BaP₂ [P2₁/c, monoclinic] was studied in r2SCAN+rVV10, where its phonon entropy at 50 K equals 16.5 J/(mol K), its phonon entropy at 100 K equals 40.8 J/(mol K), its phonon entropy at 200 K equals 78.3 J/(mol K), its phonon entropy at 298 K equals 104.7 J/(mol K), its phonon entropy at 600 K equals 154.2 J/(mol K) and its phonon entropy at 1000 K equals 192.0 J/(mol K).
LiMoO₆P [P2₁/c, monoclinic] was studied in r2SCAN meta-GGA, where its phonon entropy at 50 K equals 9.0 J/(mol K), its phonon entropy at 100 K equals 36.0 J/(mol K), its phonon entropy at 200 K equals 96.3 J/(mol K), its phonon entropy at 298 K equals 149.4 J/(mol K), its phonon entropy at 600 K equals 271.8 J/(mol K) and its phonon entropy at 1000 K equals 377.1 J/(mol K).
Fe₂CdO₄ spinel ferrite was studied in r2SCAN+U, where its phonon entropy at 50 K equals 9.1 J/(mol K), its phonon entropy at 100 K equals 34.3 J/(mol K), its phonon entropy at 200 K equals 92.4 J/(mol K), its phonon entropy at 298 K equals 142.8 J/(mol K), its phonon entropy at 600 K equals 249.9 J/(mol K) and its phonon entropy at 1000 K equals 336.0 J/(mol K). In experiments on it, the standard entropy is 168 J/(mol K) (298 K).
Tm₄Ba₃O₉ [R32, rhombohedral] was studied in r2SCAN meta-GGA, where its phonon entropy at 50 K equals 58 J/(mol K), its phonon entropy at 100 K equals 157 J/(mol K), its phonon entropy at 200 K equals 328 J/(mol K), its phonon entropy at 298 K equals 456 J/(mol K), its phonon entropy at 600 K equals 710 J/(mol K) and its phonon entropy at 1000 K equals 909 J/(mol K).
FeZnLa₂O₆ [R3̄, rhombohedral] was studied in r2SCAN+U, where its phonon entropy at 50 K equals 20 J/(mol K), its phonon entropy at 100 K equals 68 J/(mol K), its phonon entropy at 200 K equals 165 J/(mol K), its phonon entropy at 298 K equals 242 J/(mol K), its phonon entropy at 600 K equals 400 J/(mol K) and its phonon entropy at 1000 K equals 524 J/(mol K).
Cr₄CoMgO₈ [F4̄3m, cubic] was studied in r2SCAN+U, where its phonon entropy at 50 K equals 6 J/(mol K), its phonon entropy at 100 K equals 31 J/(mol K), its phonon entropy at 200 K equals 113 J/(mol K), its phonon entropy at 298 K equals 200 J/(mol K), its phonon entropy at 600 K equals 403 J/(mol K) and its phonon entropy at 1000 K equals 571 J/(mol K).
Within r2SCAN meta-GGA, Nb₄B₃C₂ [Cmcm, orthorhombic] is found to have a phonon entropy at 50 K of 3.6 J/(mol K), a phonon entropy at 100 K of 25.2 J/(mol K), a phonon entropy at 200 K of 82.8 J/(mol K), a phonon entropy at 298 K of 137.7 J/(mol K), a phonon entropy at 600 K of 265.5 J/(mol K) and a phonon entropy at 1000 K of 372.6 J/(mol K).
MnMg₄Te₄Se [I4̄, tetragonal] was studied in r2SCAN+rVV10, where its phonon entropy at 50 K equals 65 J/(mol K), its phonon entropy at 100 K equals 152 J/(mol K), its phonon entropy at 200 K equals 285 J/(mol K), its phonon entropy at 298 K equals 376 J/(mol K), its phonon entropy at 600 K equals 545 J/(mol K) and its phonon entropy at 1000 K equals 671 J/(mol K).
Within r2SCAN meta-GGA, TiLaNaO₄ [P4/nmm, tetragonal] is found to have a phonon entropy at 50 K of 12.6 J/(mol K), a phonon entropy at 100 K of 45.5 J/(mol K), a phonon entropy at 200 K of 111.3 J/(mol K), a phonon entropy at 298 K of 163.8 J/(mol K), a phonon entropy at 600 K of 271.6 J/(mol K) and a phonon entropy at 1000 K of 357.0 J/(mol K).
Hg2Mo2O7 [P-1] was studied in r2SCAN meta-GGA, where its phonon entropy at 50 K equals 43 J/(mol K), its phonon entropy at 100 K equals 102 J/(mol K), its phonon entropy at 200 K equals 202 J/(mol K), its phonon entropy at 298 K equals 280 J/(mol K), its phonon entropy at 600 K equals 444 J/(mol K) and its phonon entropy at 1000 K equals 578 J/(mol K).
Within r2SCAN meta-GGA, TlNa₃O₂ [Pnma, orthorhombic] is found to have a phonon entropy at 50 K of 17.4 J/(mol K), a phonon entropy at 100 K of 55.2 J/(mol K), a phonon entropy at 200 K of 124.8 J/(mol K), a phonon entropy at 298 K of 175.8 J/(mol K), a phonon entropy at 600 K of 274.8 J/(mol K) and a phonon entropy at 1000 K of 349.8 J/(mol K).
Within r2SCAN+rVV10, 3R-MoSeS [R3m, rhombohedral] is found to have a phonon entropy at 50 K of 4.8 J/(mol K), a phonon entropy at 100 K of 18.6 J/(mol K), a phonon entropy at 200 K of 49.8 J/(mol K), a phonon entropy at 298 K of 74.1 J/(mol K), a phonon entropy at 600 K of 123.0 J/(mol K) and a phonon entropy at 1000 K of 160.2 J/(mol K).
Within r2SCAN+rVV10, InSiTe3 [C2/m] is found to have a phonon entropy at 50 K of 39.0 J/(mol K), a phonon entropy at 100 K of 91.5 J/(mol K), a phonon entropy at 200 K of 161.5 J/(mol K), a phonon entropy at 298 K of 207.5 J/(mol K), a phonon entropy at 600 K of 291.5 J/(mol K) and a phonon entropy at 1000 K of 354.5 J/(mol K).
BaNi(PO4)2 [P-3] was studied in r2SCAN+U, where its phonon entropy at 50 K equals 13 J/(mol K), its phonon entropy at 100 K equals 49 J/(mol K), its phonon entropy at 200 K equals 127 J/(mol K), its phonon entropy at 298 K equals 197 J/(mol K), its phonon entropy at 600 K equals 359 J/(mol K) and its phonon entropy at 1000 K equals 498 J/(mol K).
Within r2SCAN meta-GGA, spinel WNa₂O₄ is found to have a phonon entropy at 50 K of 12.6 J/(mol K), a phonon entropy at 100 K of 44.1 J/(mol K), a phonon entropy at 200 K of 108.5 J/(mol K), a phonon entropy at 298 K of 158.9 J/(mol K), a phonon entropy at 600 K of 263.9 J/(mol K) and a phonon entropy at 1000 K of 348.6 J/(mol K). When it is measured, the standard entropy is 38.6 cal/(mol K) (298 K).
Within r2SCAN+rVV10, BaLa2S4 [Pnma] is found to have a phonon entropy at 50 K of 28.7 J/(mol K), a phonon entropy at 100 K of 86.8 J/(mol K), a phonon entropy at 200 K of 181.3 J/(mol K), a phonon entropy at 298 K of 245.0 J/(mol K), a phonon entropy at 600 K of 363.3 J/(mol K) and a phonon entropy at 1000 K of 451.5 J/(mol K).
filled β-Mn-type Pd₂Mo₃N was studied in r2SCAN meta-GGA, where its phonon entropy at 50 K equals 9.6 J/(mol K), its phonon entropy at 100 K equals 45.0 J/(mol K), its phonon entropy at 200 K equals 112.8 J/(mol K), its phonon entropy at 298 K equals 163.2 J/(mol K), its phonon entropy at 600 K equals 261.0 J/(mol K) and its phonon entropy at 1000 K equals 336.0 J/(mol K).
Within r2SCAN+rVV10, Ca₂SrBaTe₄ [P2/m, monoclinic] is found to have a phonon entropy at 50 K of 57.6 J/(mol K), a phonon entropy at 100 K of 151.2 J/(mol K), a phonon entropy at 200 K of 274.4 J/(mol K), a phonon entropy at 298 K of 351.2 J/(mol K), a phonon entropy at 600 K of 488.8 J/(mol K) and a phonon entropy at 1000 K of 590.4 J/(mol K).
MgCa₂Cs₃Cl₉ [P3̄m1, trigonal] was studied in r2SCAN+rVV10, where its phonon entropy at 50 K equals 110 J/(mol K), its phonon entropy at 100 K equals 261 J/(mol K), its phonon entropy at 200 K equals 474 J/(mol K), its phonon entropy at 298 K equals 614 J/(mol K), its phonon entropy at 600 K equals 868 J/(mol K) and its phonon entropy at 1000 K equals 1058 J/(mol K).
Ru₂ZnBa₃O₉ [P3̄m1, trigonal] was studied in r2SCAN meta-GGA, where its phonon entropy at 50 K equals 22 J/(mol K), its phonon entropy at 100 K equals 92 J/(mol K), its phonon entropy at 200 K equals 232 J/(mol K), its phonon entropy at 298 K equals 346 J/(mol K), its phonon entropy at 600 K equals 580 J/(mol K) and its phonon entropy at 1000 K equals 765 J/(mol K).
příbramite (CuSbSe₂) was studied in r2SCAN+rVV10, where its phonon entropy at 50 K equals 28.4 J/(mol K), its phonon entropy at 100 K equals 69.2 J/(mol K), its phonon entropy at 200 K equals 127.6 J/(mol K), its phonon entropy at 298 K equals 165.2 J/(mol K), its phonon entropy at 600 K equals 233.6 J/(mol K) and its phonon entropy at 1000 K equals 284.4 J/(mol K). In the lab, it shows a standard entropy of 173 J/(mol K) (298 K, EMF).
KYbSiS4 [P21] was studied in r2SCAN meta-GGA, where its phonon entropy at 50 K equals 28.0 J/(mol K), its phonon entropy at 100 K equals 79.1 J/(mol K), its phonon entropy at 200 K equals 162.4 J/(mol K), its phonon entropy at 298 K equals 221.2 J/(mol K), its phonon entropy at 600 K equals 335.3 J/(mol K) and its phonon entropy at 1000 K equals 422.8 J/(mol K).
C6H12MnN8O4 [P-1] was studied in r2SCAN+rVV10, where its phonon entropy at 50 K equals 40 J/(mol K), its phonon entropy at 100 K equals 118 J/(mol K), its phonon entropy at 200 K equals 260 J/(mol K), its phonon entropy at 298 K equals 381 J/(mol K), its phonon entropy at 600 K equals 682 J/(mol K) and its phonon entropy at 1000 K equals 970 J/(mol K).
Sr₂SiSe₄ [Ama2, orthorhombic] was studied in r2SCAN+rVV10, where its phonon entropy at 50 K equals 42.7 J/(mol K), its phonon entropy at 100 K equals 109.2 J/(mol K), its phonon entropy at 200 K equals 203.7 J/(mol K), its phonon entropy at 298 K equals 266.7 J/(mol K), its phonon entropy at 600 K equals 384.3 J/(mol K) and its phonon entropy at 1000 K equals 472.5 J/(mol K).
NiTe [R-3m] was studied in r2SCAN+rVV10, where its phonon entropy at 50 K equals 10.2 J/(mol K), its phonon entropy at 100 K equals 27.4 J/(mol K), its phonon entropy at 200 K equals 54.8 J/(mol K), its phonon entropy at 298 K equals 73.0 J/(mol K), its phonon entropy at 600 K equals 107.0 J/(mol K) and its phonon entropy at 1000 K equals 132.2 J/(mol K). As measured, NiTe (P63/mmc) has a standard entropy of 80.1 J/(mol K) (298 K).
coesite (SiO₂) was studied in r2SCAN meta-GGA, where its phonon entropy at 50 K equals 1.8 J/(mol K), its phonon entropy at 100 K equals 8.4 J/(mol K), its phonon entropy at 200 K equals 24.6 J/(mol K), its phonon entropy at 298 K equals 39.6 J/(mol K), its phonon entropy at 600 K equals 77.1 J/(mol K) and its phonon entropy at 1000 K equals 111.0 J/(mol K). Measurements on SiO2 (C2/c) find a standard entropy of 40.3 J/(mol K) (coesite, 298 K).
InFeBa₂O₅ [Imma, orthorhombic] was studied in r2SCAN+U, where its phonon entropy at 50 K equals 22.5 J/(mol K), its phonon entropy at 100 K equals 74.7 J/(mol K), its phonon entropy at 200 K equals 168.3 J/(mol K), its phonon entropy at 298 K equals 239.4 J/(mol K), its phonon entropy at 600 K equals 381.6 J/(mol K) and its phonon entropy at 1000 K equals 493.2 J/(mol K).
Within r2SCAN+rVV10, BiSb₇Te₁₂ [C2/m, monoclinic] is found to have a phonon entropy at 50 K of 204 J/(mol K), a phonon entropy at 100 K of 466 J/(mol K), a phonon entropy at 200 K of 786 J/(mol K), a phonon entropy at 298 K of 980 J/(mol K), a phonon entropy at 600 K of 1326 J/(mol K) and a phonon entropy at 1000 K of 1580 J/(mol K).
Within r2SCAN meta-GGA, GaScCaS₄ [Imma, orthorhombic] is found to have a phonon entropy at 50 K of 12.6 J/(mol K), a phonon entropy at 100 K of 51.8 J/(mol K), a phonon entropy at 200 K of 132.3 J/(mol K), a phonon entropy at 298 K of 192.5 J/(mol K), a phonon entropy at 600 K of 308.0 J/(mol K) and a phonon entropy at 1000 K of 396.2 J/(mol K).
Within r2SCAN meta-GGA, orthorhombic CaZrO3 [Pnma] is found to have a phonon entropy at 50 K of 4.5 J/(mol K), a phonon entropy at 100 K of 22.5 J/(mol K), a phonon entropy at 200 K of 65.0 J/(mol K), a phonon entropy at 298 K of 101.5 J/(mol K), a phonon entropy at 600 K of 178.5 J/(mol K) and a phonon entropy at 1000 K of 240.0 J/(mol K). Experimentally, it has a standard entropy of 100 J/(mol K) (orthorhombic).
Nd4Sb3 [I-43d] was studied in r2SCAN+rVV10, where its phonon entropy at 50 K equals 52.5 J/(mol K), its phonon entropy at 100 K equals 136.5 J/(mol K), its phonon entropy at 200 K equals 245.0 J/(mol K), its phonon entropy at 298 K equals 312.9 J/(mol K), its phonon entropy at 600 K equals 433.3 J/(mol K) and its phonon entropy at 1000 K equals 522.2 J/(mol K).
Within r2SCAN+rVV10, monoclinic GeAs [C2/m, monoclinic] is found to have a phonon entropy at 50 K of 8.0 J/(mol K), a phonon entropy at 100 K of 23.0 J/(mol K), a phonon entropy at 200 K of 48.6 J/(mol K), a phonon entropy at 298 K of 66.4 J/(mol K), a phonon entropy at 600 K of 100.0 J/(mol K) and a phonon entropy at 1000 K of 125.2 J/(mol K).